DFT results

At the r²SCAN level, Hf3RuCu2 (space group P4/mmm, tetragonal) shows a ρ × λ (worst axis) of 44.7 ×10⁻¹⁶ Ω m². At the r²SCAN level, CaLaCu2 (space group Amm2, orthorhombic) shows a ρ × λ (worst axis) of 30.3 ×10⁻¹⁶ Ω m². At the r²SCAN level, MgCu5Zn4 (space group P4/mmm, tetragonal) shows a ρ × λ (worst axis) of 9.74 ×10⁻¹⁶ Ω m². According to r²SCAN, PrNiSb2 (space group P4/nmm) has a ρ × λ (worst axis) of 44.9 ×10⁻¹⁶ Ω m².